DFT results

Y2Ni2GaAl (space group Pm, no. 6) was studied in r2SCAN, where its number of electrons in occupied 4d states per Y atom equals 2.2, its occupied Y 4d band center relative to the Fermi level equals -2.24 eV, its number of electrons in occupied 3d states per Ni atom equals 8.9, its occupied Ni 3d band center relative to the Fermi level equals -1.89 eV, its number of electrons in occupied 4s states per Ga atom equals 1.2 and its occupied Ga 4s band center relative to the Fermi level equals -6.57 eV.